DFT results

Crystal & Space group & System & Functional & Remark & Result \\
\hline
OsTcTi$_2$(110) & Fm-3m & - & r2SCAN+rVV10 & - & vacuum work function 4.64 eV \\
Sn$_2$SeTe & Pmn2$_1$ & - & DFT-HSE06 & - & theoretical VBM–CBM gap 0.80 eV \\
Rh$_6$Mn$_5$Sb & Immm & - & DFT-r2SCAN & - & mean atomic volume 14.4 A^3/atom \\
non-crystalline HfSrO$_x$ (Hf:Sr = 76:24) & - & - & r2SCAN with HSE06's shift & a learned potential made the glass & theoretical E$_g$ (Tauc) 5.559 eV; n(633 nm) 1.987 \\
MnPd3Pt & Cmcm & - & DFT-r2SCAN & - & ⟨q$_{Bader}$⟩(Mn) 0.97 e; ⟨q$_{Bader}$⟩(Pd) -0.22 e; ⟨q$_{Bader}$⟩(Pt) -0.33 e \\
LaCa$_3$Se$_4$ & Cmmm & - & r2SCAN+rVV10 & - & ⟨q$_{Bader}$⟩(Ca) 1.46 e; ⟨q$_{Bader}$⟩(La) 1.65 e; ⟨q$_{Bader}$⟩(Se) -1.51 e \\
KCe(SO4)2 & P-1 & - & r2SCAN+U shifted to the HSE06 gap & - & E$_{onset}$ (direct absorption, α = 1/μm) 6.89 eV; theoretical absorption onset relative to the band gap 2.08 eV; E$_{onset}$ (direct absorption, α = 10/μm) 7.90 eV; α$_{dir}$(589 nm) 0.00 per μm; maximum theoretical PV efficiency for a 0.5-micrometer-thick absorber (direct absorption only) 0.0 % \\
Ga$_4$LaSr & P6/mmm & - & DFT-r2SCAN & - & absorption cross section per unit volume of a small sphere in water from 400 to 700 nm 14 μm²/μm³; absorption cross section per unit volume of a small sphere in water from 700 to 1350 nm 5.5 μm²/μm³ \\
Mo$_2$W$_4$VTa & P-4m2 & - & DFT-r2SCAN & - & shear modulus of elasticity 123 GPa; modulus of elasticity 321 GPa; Poisson's ratio σ 0.31; crystallographic density D$_x$ 15.3 g/cc; bulk modulus of elasticity 279 GPa; universal elastic anisotropy (A$_U$) 0.17 \\
strontium cobalt tungstate & C2/m & - & r2SCAN+U & - & ⟨q$_{Bader}$⟩(Sr) 1.64 e; ⟨q$_{Bader}$⟩(Co) 1.45 e; ⟨q$_{Bader}$⟩(W) 3.16 e; ⟨q$_{Bader}$⟩(O) -1.32 e \\
Sr3GeO5 & P4/ncc & interstitial Sr & r2SCAN with HSE06 band edges & further charges may be stable & ZPL for capture of a valence-band hole (initial charge state 0) 2.99 eV; relaxation energy for hole capture in charge state 0 1.33 eV; vertical emission energy for radiative hole capture by the 0 state 1.65 eV; photoluminescence linewidth at 300 K for recombination of a valence-band hole with the defect in charge state 0 0.71 eV \\
Co$_2$Tm$_3$Ge$_4$ & C2/m & - & DFT-r2SCAN & - & stiffness coefficient c$_{46}$ 9.3 GPa \\
Rb$_2$Si$_4$O$_9$ & P6$_3$/m & - & DFT-r2SCAN & - & ⟨V$_{Bader}$⟩(Rb) 23.1 Å3; ⟨V$_{Bader}$⟩(Si) 2.7 Å3; ⟨V$_{Bader}$⟩(O) 14.6 Å3 \\
AlZrIr$_2$ & P4/mmm & - & DFT-r2SCAN & - & bulk modulus K 227 GPa \\
Ag$_4$Ca$_3$Sr$_3$ & Amm2 & - & DFT-r2SCAN & - & density of states at the Fermi level 0.77 per eV per atom \\
Sb$_2$SSe$_2$ & R-3m & atomically thin sheet, 1-layer-thick film & HSE06+BSE & - & E$_b$ (lowest direct exciton) 0.267 eV; lowest bright exciton energy 1.188 eV \\
Cs2SeS & Imm2 & - & r2SCAN+rVV10 & - & total magnetic moment per atom 0.00 μ_B/atom \\
GaCa$_3$O & Pm-3m & -0.8% equibiaxial strain in (001) & DFT-HSE06 & doubtful & lowest optical phonon frequency at Γ (imaginary shown as negative) 112.5 1/cm \\
Ag$_5$PO$_4$Te(001) & P4/nmm & Te termination above 4 Ag & DFT-r2SCAN & - & outward displacement of the outermost Te atoms relative to the slab centre 0.04 Å \\
In$_2$Ag$_2$La & I4/mmm & - & DFT-r2SCAN & - & occupation n_5s per In atom 1.2; indium 5s band centre (filled states only, Fermi level at zero) -5.81 eV; occupation n_5p per In atom 2.5; indium 5p band centre (filled states only, Fermi level at zero) -2.16 eV \\
Zr2InC & R3m & on the lattice of Nb2InC & DFT-PBEsol & - & ρλ perpendicular to the c-axis 13.73 10⁻¹⁶ Ω m²; ρλ product along [001] 82.88 10⁻¹⁶ Ω m² \\
FeMnSi$_2$ & P4/mmm & - & DFT-r2SCAN & - & total magnetic moment per atom 0.17 μ_B/atom \\
R-3m ScAlCO(01-12) on I-43d Bi4Si3O12(100) & - & - & r2SCAN+rVV10 with HSE06 band edges & - & E$_v$(ScAlCO) - E$_v$(Bi$_4$Si$_3$O$_{12}$) 2.56 eV \\
Ti$_2$MnO$_5$ & Cmcm & - & DFT-r2SCAN & - & weighted surface energy of the Wulff shape 0.82 J/m2; largest {hkl} Wulff area fraction 49 %; flatness of the Wulff construction 1.09; crystal elongation from the Wulff construction 1.09; sphericity of the Wulff shape 0.86; E$_f$ of a 5 nm nanoparticle -2.917 eV atom⁻¹ \\